DFT results

[r2SCAN+U] BaFe2P2O8 in P1, no. 1, at 600 kelvin: frequency below which heat is carried (50%) = 69 cm-1, frequency below which heat is carried (90%) = 429 cm-1
[r2SCAN+rVV10] La2OTe2 in Ibam, at 600 K: frequency below which heat is carried (50%) = 42 cm-1, frequency below which heat is carried (90%) = 117 cm-1
[r2SCAN meta-GGA] cadmium beryllium oxide CdBeO2 in Pna21, no. 33, at 300 kelvin: frequency below which heat is carried (50%) = 57 cm-1, frequency below which heat is carried (90%) = 304 cm-1
[r2SCAN+rVV10] lead vanadium oxide PbV2O6 in C2/m, no. 12, at 300 kelvin: frequency below which heat is carried (50%) = 60 cm-1, frequency below which heat is carried (90%) = 561 cm-1